First-principles data

According to r2SCAN with HSE06 band edges, F_O in Sn(SeO3)2 (space group #14) (4e (0.28, 0.16, 0.2)) has a zero phonon line (electron capture at charge +1) of 2.49 eV, a relaxation energy (electron capture at charge +1) of 1.71 eV, a mean phonon energy (electron capture at charge +1) of 48 meV, a lower bound on the Huang Rhys factor (electron capture at charge +1) of 35.5 and a classical barrier to nonradiative capture (electron capture at charge +1) of 0.09 eV.
At the r2SCAN with HSE06 band edges level, Be_B in BaGa(BO3)F2 (space group #176) shows a zero phonon line (electron capture at charge 0) of 4.99 eV, a relaxation energy (electron capture at charge 0) of 1.55 eV, a mean phonon energy (electron capture at charge 0) of 64 meV, a lower bound on the Huang Rhys factor (electron capture at charge 0) of 24.1, a classical barrier to nonradiative capture (electron capture at charge 0) of 1.92 eV and an emission peak if radiative (electron capture at charge 0) of 3.45 eV.
According to r2SCAN+rVV10 with HSE06 band edges, Co on Au's site in Au(SeO3)Cl (space group P-1) (site 2i at 0.0 0.58 0.19) has a zero phonon line (electron capture at charge +1) of 2.19 eV, a relaxation energy (electron capture at charge +1) of 0.28 eV, a mean phonon energy (electron capture at charge +1) of 66 meV, a lower bound on the Huang Rhys factor (electron capture at charge +1) of 4.2, a classical barrier to nonradiative capture (electron capture at charge +1) of 3.27 eV and an emission peak if radiative (electron capture at charge +1) of 1.91 eV.
According to r2SCAN with HSE06 band edges, S on F's site in Ba2WO3F4 (space group Cc) (site 4a at 0.46 0.17 0.19) (remark: further charges may be stable) has a zero phonon line (hole capture at charge -1) of 3.20 eV, a relaxation energy (hole capture at charge -1) of 1.28 eV, a mean phonon energy (hole capture at charge -1) of 51 meV, a lower bound on the Huang Rhys factor (hole capture at charge -1) of 25.3, a classical barrier to nonradiative capture (hole capture at charge -1) of 0.72 eV and an emission peak if radiative (hole capture at charge -1) of 1.92 eV.
According to r2SCAN with HSE06 band edges, O_i in Ba2GaNbO6 (space group #225) (remark: further charges may be stable) has a zero phonon line (hole capture at charge -2) of 3.27 eV, a relaxation energy (hole capture at charge -2) of 1.21 eV, a mean phonon energy (hole capture at charge -2) of 54 meV, a lower bound on the Huang Rhys factor (hole capture at charge -2) of 22.6, a classical barrier to nonradiative capture (hole capture at charge -2) of 0.88 eV and an emission peak if radiative (hole capture at charge -2) of 2.06 eV.
According to r2SCAN with HSE06 band edges, Be_Al in Al2Se3 (space group #9) (Wyckoff position 4a (0.16, 0.4, 0.49)) (remark: further charges may be stable) has a zero phonon line (electron capture at charge 0) of 2.12 eV, a relaxation energy (electron capture at charge 0) of 0.41 eV, a mean phonon energy (electron capture at charge 0) of 40 meV, a lower bound on the Huang Rhys factor (electron capture at charge 0) of 10.1, a classical barrier to nonradiative capture (electron capture at charge 0) of 1.80 eV and an emission peak if radiative (electron capture at charge 0) of 1.71 eV.
According to r2SCAN with HSE06 band edges, v_O in inverse spinel MgGa2O4 (space group #74) (Wyckoff site 8i, x = 0.24, y = 0.25, z = 0.0) (remark: further charges may be stable) has a zero phonon line (hole capture at charge +1) of 2.89 eV, a relaxation energy (hole capture at charge +1) of 1.40 eV, a mean phonon energy (hole capture at charge +1) of 43 meV, a lower bound on the Huang Rhys factor (hole capture at charge +1) of 32.7, a classical barrier to nonradiative capture (hole capture at charge +1) of 0.39 eV and an emission peak if radiative (hole capture at charge +1) of 1.48 eV.
According to r2SCAN with HSE06 band edges, Ti_Mg in geikielite (MgTiO3) (space group #148) (remark: further charges may be stable) has a zero phonon line (hole capture at charge +1) of 3.93 eV, a relaxation energy (hole capture at charge +1) of 0.70 eV, a mean phonon energy (hole capture at charge +1) of 83 meV, a lower bound on the Huang Rhys factor (hole capture at charge +1) of 8.4 and an emission peak if radiative (hole capture at charge +1) of 3.23 eV.
At the r2SCAN with HSE06 band edges level, S_O in PtP2O6 (space group #53) (Wyckoff site 8i, x = 0.11, y = 0.26, z = 0.83) shows a zero phonon line (electron capture at charge +1) of 3.88 eV, a relaxation energy (electron capture at charge +1) of 0.53 eV, a mean phonon energy (electron capture at charge +1) of 99 meV, a lower bound on the Huang Rhys factor (electron capture at charge +1) of 5.4, a classical barrier to nonradiative capture (electron capture at charge +1) of 5.28 eV and an emission peak if radiative (electron capture at charge +1) of 3.35 eV.
At the r2SCAN+rVV10 with HSE06 band edges level, I_Te in Cs2Te3 (space group #36) (8b position, fractional coordinates 0.25, 0.33, 0.85) (remark: further charges may be stable) shows a zero phonon line (hole capture at charge 0) of 0.68 eV, a relaxation energy (hole capture at charge 0) of 0.19 eV, a mean phonon energy (hole capture at charge 0) of 8 meV, a lower bound on the Huang Rhys factor (hole capture at charge 0) of 22.4, a classical barrier to nonradiative capture (hole capture at charge 0) of 0.33 eV and an emission peak if radiative (hole capture at charge 0) of 0.49 eV.
According to r2SCAN with HSE06 band edges, v_Mg in Mg2Zn3SeS4 (space group #119) (remark: further charges may be stable) has a zero phonon line (electron capture at charge -1) of 1.51 eV, a relaxation energy (electron capture at charge -1) of 0.41 eV, a mean phonon energy (electron capture at charge -1) of 38 meV, a lower bound on the Huang Rhys factor (electron capture at charge -1) of 10.8, a classical barrier to nonradiative capture (electron capture at charge -1) of 0.74 eV and an emission peak if radiative (electron capture at charge -1) of 1.10 eV.
At the r2SCAN+rVV10 with HSE06 band edges level, S on Mo's site in MoSeS (space group P-3m1) (remark: further charges may be stable) shows a zero phonon line (hole capture at charge -1) of 0.70 eV, a relaxation energy (hole capture at charge -1) of 0.04 eV, an emission peak if radiative (hole capture at charge -1) of 0.66 eV and an emission width at 300 K (hole capture at charge -1) of 0.11 eV.
At the r2SCAN with HSE06 band edges level, v_Ba in cubic Ba2YTaO6 (remark: further charges may be stable; The perfect crystal gains by a distortion that a defect or a carrier set off in another calculation, so it is probably unstable at 0 K, and these numbers are for the undistorted form) shows a zero phonon line (electron capture at charge -1) of 4.14 eV, a relaxation energy (electron capture at charge -1) of 1.26 eV, a mean phonon energy (electron capture at charge -1) of 52 meV, a lower bound on the Huang Rhys factor (electron capture at charge -1) of 24.2, a classical barrier to nonradiative capture (electron capture at charge -1) of 1.65 eV and an emission peak if radiative (electron capture at charge -1) of 2.88 eV.
According to r2SCAN+rVV10 with HSE06 band edges, S_i in low-temperature GeS2 (space group #43) (remark: further charges may be stable; From another starting structure this defect rearranged the whole cell, so a lower form exists, its energies are upper limits, and its levels may be wrong) has a zero phonon line (electron capture at charge +1) of 2.68 eV, a relaxation energy (electron capture at charge +1) of 0.93 eV, an emission peak if radiative (electron capture at charge +1) of 1.75 eV and an emission width at 300 K (electron capture at charge +1) of 0.54 eV.
At the r2SCAN with HSE06 band edges level, Zr_i in β-BaZrF6 (remark: further charges may be stable) shows a zero phonon line (hole capture at charge +3) of 5.00 eV, a relaxation energy (hole capture at charge +3) of 1.67 eV, a mean phonon energy (hole capture at charge +3) of 51 meV, a lower bound on the Huang Rhys factor (hole capture at charge +3) of 32.7, a classical barrier to nonradiative capture (hole capture at charge +3) of 1.66 eV and an emission peak if radiative (hole capture at charge +3) of 3.33 eV.
According to r2SCAN with HSE06 band edges, Se_P in B6P (space group #166) (remark: further charges may be stable) has a zero phonon line (hole capture at charge 0) of 2.10 eV, a relaxation energy (hole capture at charge 0) of 0.43 eV, a mean phonon energy (hole capture at charge 0) of 39 meV, a lower bound on the Huang Rhys factor (hole capture at charge 0) of 10.9, a classical barrier to nonradiative capture (hole capture at charge 0) of 1.61 eV and an emission peak if radiative (hole capture at charge 0) of 1.67 eV.
According to r2SCAN with HSE06 band edges, Zr vacancy in BaZrO3 (space group I4/mcm) has a zero phonon line (electron capture at charge 0) of 2.97 eV and a classical barrier to nonradiative capture (electron capture at charge 0) of 0.00 eV.
According to r2SCAN with HSE06 band edges, O_P in red ZnP2 (8b position, fractional coordinates 0.01, 0.02, 0.37) has a zero phonon line (electron capture at charge +1) of 1.16 eV and a classical barrier to nonradiative capture (electron capture at charge +1) of 0.03 eV.
According to r2SCAN with HSE06 band edges, K_i in K2TiO3 (space group #63) (remark: further charges may be stable) has a zero phonon line (hole capture at charge 0) of 4.24 eV, a relaxation energy (hole capture at charge 0) of 1.00 eV, a mean phonon energy (hole capture at charge 0) of 74 meV, a lower bound on the Huang Rhys factor (hole capture at charge 0) of 13.5, a classical barrier to nonradiative capture (hole capture at charge 0) of 2.64 eV and an emission peak if radiative (hole capture at charge 0) of 3.25 eV.
According to r2SCAN with HSE06 band edges, S_N in sodalite-type Mg4P6N12S has a zero phonon line (hole capture at charge -1) of 3.90 eV, a relaxation energy (hole capture at charge -1) of 1.33 eV, a mean phonon energy (hole capture at charge -1) of 75 meV, a classical barrier to nonradiative capture (hole capture at charge -1) of 1.23 eV, an emission peak if radiative (hole capture at charge -1) of 2.56 eV and an emission width at 300 K (hole capture at charge -1) of 0.79 eV.
At the r2SCAN+rVV10 with HSE06 band edges level, v_Se in As2TeSe2 (space group #12) (Wyckoff site 4i, x = 0.14, y = 0, z = 0.97) (remark: further charges may be stable; The perfect crystal gains by a distortion that a defect or a carrier set off in another calculation, so it is probably unstable at 0 K, and these numbers are for the undistorted form) shows a zero phonon line (electron capture at charge +1) of 0.64 eV, a relaxation energy (electron capture at charge +1) of 0.41 eV, a mean phonon energy (electron capture at charge +1) of 14 meV, a lower bound on the Huang Rhys factor (electron capture at charge +1) of 29.0 and a classical barrier to nonradiative capture (electron capture at charge +1) of 0.03 eV.
At the r2SCAN with HSE06 band edges level, F_i in Ca2NF (space group #227) shows a zero phonon line (electron capture at charge 0) of 2.25 eV, a relaxation energy (electron capture at charge 0) of 0.59 eV, a mean phonon energy (electron capture at charge 0) of 52 meV, a lower bound on the Huang Rhys factor (electron capture at charge 0) of 11.3, a classical barrier to nonradiative capture (electron capture at charge 0) of 1.18 eV and an emission peak if radiative (electron capture at charge 0) of 1.66 eV.
At the r2SCAN with HSE06 band edges level, Al_i in monoclinic AlNbO4 (space group #12) (remark: further charges may be stable) shows a zero phonon line (hole capture at charge +1) of 3.43 eV, a relaxation energy (hole capture at charge +1) of 1.26 eV, a mean phonon energy (hole capture at charge +1) of 61 meV, a lower bound on the Huang Rhys factor (hole capture at charge +1) of 20.7, a classical barrier to nonradiative capture (hole capture at charge +1) of 0.93 eV and an emission peak if radiative (hole capture at charge +1) of 2.17 eV.
According to r2SCAN with HSE06 band edges, Li_Cd in Suzuki phase Na6CdCl8 has a zero phonon line (electron capture at charge 0) of 4.70 eV, a relaxation energy (electron capture at charge 0) of 1.72 eV, a mean phonon energy (electron capture at charge 0) of 28 meV, a lower bound on the Huang Rhys factor (electron capture at charge 0) of 61.4, a classical barrier to nonradiative capture (electron capture at charge 0) of 1.29 eV and an emission peak if radiative (electron capture at charge 0) of 2.98 eV.
According to r2SCAN+rVV10 with HSE06 band edges, Se_W in ordered WSe0.5S1.5 (space group #6) (Wyckoff position 1a (0, 0, 0)) has a zero phonon line (electron capture at charge 0) of 0.77 eV, a relaxation energy (electron capture at charge 0) of 0.03 eV, an emission peak if radiative (electron capture at charge 0) of 0.74 eV and an emission width at 300 K (electron capture at charge 0) of 0.10 eV.
According to r2SCAN+rVV10 with HSE06 band edges, Sn_In in InAlTe3 (space group #9) has a zero phonon line (hole capture at charge 0) of 0.81 eV, a relaxation energy (hole capture at charge 0) of 0.29 eV, a mean phonon energy (hole capture at charge 0) of 17 meV, a lower bound on the Huang Rhys factor (hole capture at charge 0) of 16.4, a classical barrier to nonradiative capture (hole capture at charge 0) of 0.25 eV and an emission peak if radiative (hole capture at charge 0) of 0.53 eV.
According to r2SCAN with HSE06 band edges, Ta_Ga in SrGaTaO5 (space group #15) (remark: further charges may be stable) has a zero phonon line (hole capture at charge +1) of 4.39 eV, a relaxation energy (hole capture at charge +1) of 1.35 eV, a mean phonon energy (hole capture at charge +1) of 71 meV, a lower bound on the Huang Rhys factor (hole capture at charge +1) of 18.9, a classical barrier to nonradiative capture (hole capture at charge +1) of 1.72 eV and an emission peak if radiative (hole capture at charge +1) of 3.04 eV.
According to r2SCAN with HSE06 band edges, Al_Ge in Lu2Ge2O7 (space group #2) (Wyckoff site 2i, x = 0.3, y = 0.33, z = 0.73) (remark: further charges may be stable) has a zero phonon line (electron capture at charge 0) of 4.05 eV, a relaxation energy (electron capture at charge 0) of 1.24 eV, a mean phonon energy (electron capture at charge 0) of 51 meV, a lower bound on the Huang Rhys factor (electron capture at charge 0) of 24.2, a classical barrier to nonradiative capture (electron capture at charge 0) of 1.60 eV and an emission peak if radiative (electron capture at charge 0) of 2.81 eV.
At the r2SCAN with HSE06 band edges level, Li_Ca in pectolite (NaCa2Si3O8(OH)) (Wyckoff site 2i, x = 0.36, y = 0.42, z = 0.15) (remark: further charges may be stable) shows a zero phonon line (electron capture at charge 0) of 4.62 eV, a relaxation energy (electron capture at charge 0) of 1.43 eV, a mean phonon energy (electron capture at charge 0) of 83 meV, a lower bound on the Huang Rhys factor (electron capture at charge 0) of 17.3, a classical barrier to nonradiative capture (electron capture at charge 0) of 1.77 eV and an emission peak if radiative (electron capture at charge 0) of 3.19 eV.
At the r2SCAN with HSE06 band edges level, La on Sr's site in Sr2MgMoO6 (space group I4/m) (remark: further charges may be stable; Its formation energy is below zero at every Fermi level, so either the crystal takes up this defect in bulk, or a competing phase that would limit it isn't listed) shows a zero phonon line (hole capture at charge 0) of 3.02 eV, a relaxation energy (hole capture at charge 0) of 0.78 eV, a mean phonon energy (hole capture at charge 0) of 75 meV, a lower bound on the Huang Rhys factor (hole capture at charge 0) of 10.4, a classical barrier to nonradiative capture (hole capture at charge 0) of 1.63 eV and an emission peak if radiative (hole capture at charge 0) of 2.25 eV.
At the r2SCAN+rVV10 with HSE06 band edges level, Te on Cd's site in HgCd3Te4 (space group I-42m) (site 2b at 0 0 0.5) shows a zero phonon line (electron capture at charge +1) of 0.74 eV, a relaxation energy (electron capture at charge +1) of 0.39 eV, a mean phonon energy (electron capture at charge +1) of 12 meV, a lower bound on the Huang Rhys factor (electron capture at charge +1) of 31.9, a classical barrier to nonradiative capture (electron capture at charge +1) of 0.08 eV and an emission peak if radiative (electron capture at charge +1) of 0.34 eV.
According to r2SCAN with HSE06 band edges, Li on Rb's site in RbLiHfS3 (space group Cmcm) has a zero phonon line (electron capture at charge +1) of 2.31 eV, a relaxation energy (electron capture at charge +1) of 1.11 eV, a mean phonon energy (electron capture at charge +1) of 25 meV, a lower bound on the Huang Rhys factor (electron capture at charge +1) of 44.4, a classical barrier to nonradiative capture (electron capture at charge +1) of 0.32 eV and an emission peak if radiative (electron capture at charge +1) of 1.20 eV.